Simulation summary

TiOCl in Pmmn | rev-vdW-DF2 | magnetic moment: 0.00 μB per formula unit